intermetallic MoPt3 (space group Pm-3m) by SevenNet-l3i5 (machine-learned potential) => formation energy per atom -0.17 eV per atom
AgAsSe (space group Pnma) by r2SCAN meta-GGA => formation energy per atom -0.09 eV per atom
Ag6BiAsO8 (space group R3) by DFT-LDA (remark: doubtful: it includes the strain energy of another functional's geometry) => formation energy per atom -0.58 eV per atom
HfZr2Ni2Pd2As4 (space group Pm) by r2SCAN meta-GGA => formation energy per atom -0.86 eV per atom